Computed values

- NaCl-type BaO: HSE06+D3 elastic stiffness coefficient c$_{33}$ 148 GPa, elastic stiffness coefficient c$_{44}$ 35.5 GPa, elastic stiffness coefficient c$_{66}$ 35.5 GPa; vs measured: C44 = 34.4 GPa (cubic, single crystal, 298 K)
- Cs4V2O3S4 [Pnma]: r²SCAN+rVV10 shifted to the HSE06 gap refractive index for 589 nm light polarised parallel to the a-axis 2.18, refractive index at 589 nm for light polarized along b 2.01, real part of the refractive index for E ∥ c at 589 nm 2.37
- Zn$_{6}$PtPd [Fmmm, No. 69]: DFT-r2SCAN lightness (L*) 88, CIELAB red-green coordinate a* -1, b* 8, C* 8
- Mo$_{3}$Nb$_{2}$Hf [P4/mmm, No. 123]: DFT-r2SCAN Bader partial charge averaged over Hf sites 1.06 e, Bader partial charge averaged over Nb sites 0.55 e, Bader partial charge averaged over Mo sites -0.72 e
- TiSc$_{2}$FeO$_{6}$ [P1, No. 1]: r²SCAN+U maximum sphere-projected spin moment 3.38 μ_B
- Zr4InGeN2 [P-6m2]: DFT-r2SCAN absolute value of the nuclear quadrupole coupling constant of germanium 85.7 MHz, frequency of the uppermost Ge NQR line 14.3 MHz, electric field gradient V$_{zz}$ at N -0.14 ×10²¹ V/m², asymmetry parameter of the electric field gradient at N 0.00, absolute value of the nuclear quadrupole coupling constant of nitrogen 0.067 MHz, frequency of the uppermost N NQR line 0.050 MHz
- SnPd$_{4}$Mg$_{2}$Ca [R$\bar{3}$m, No. 166]: DFT-r2SCAN ρλ product along the least favorable axis 17.4 ×10⁻¹⁶ Ω m²
- (21$\bar{3}$0)-oriented Pd$_{7}$B$_{3}$ surface [P6$_{3}$mc, No. 186]: DFT-r2SCAN work function 4.77 eV
- Bi$_{2}$Ti$_{8}$Sb [C2/m, No. 12], 121Sb Mössbauer resonance: DFT-r2SCAN Sb isomer shift relative to InSb 2.69 mm/s, signed quadrupole coupling constant (QCC) of Sb 2.86 mm/s, electric field gradient V$_{zz}$ at Sb 6.52 ×10²¹ V/m², asymmetry parameter of the electric field gradient at Sb 0.97
- AgK$_{3}$Se$_{4}$ [Immm, No. 71]: r²SCAN+rVV10 Bader partial charge averaged over K sites 0.81 e, Bader partial charge averaged over Ag sites 0.27 e, Bader partial charge averaged over Se sites -0.67 e
- SnRh$_{2}$Tl$_{2}$S$_{6}$ [P$\bar{3}$1m, No. 162]: DFT-r2SCAN electric field gradient V$_{zz}$ at S -3.26 ×10²¹ V/m², asymmetry parameter of the electric field gradient at S 0.29, absolute value of the nuclear quadrupole coupling constant of sulfur 5.47 MHz, frequency of the uppermost S NQR line 2.78 MHz
- Y2FeC4 [Ibam], (010) surface, ending in Y over C: DFT-r2SCAN Fe magnetic moment (topmost sites, within atomic spheres) 0.61 μ_B
- CaAl4Se7 [Pmn21]: r²SCAN+rVV10 volume per atom 26.8 Å^3/atom
- Pt$_{2}$ZrSSe$_{5}$ [P3m1, No. 156]: HSE06+D3(BJ) calculated band gap 0.00 eV
- MgSb$_{2}$ [Cmce, No. 64]: TM (remark: doubtful) density of electronic states g(E) within roughly 0.4 eV on either side of the Fermi level 0.136 states/eV per atom
- Al$_{5}$Sc$_{4}$Sr [P4/mmm, No. 123]: DFT-r2SCAN minimum Sc–Al interatomic distance 2.91 Å, minimum Sr–Al interatomic distance 3.37 Å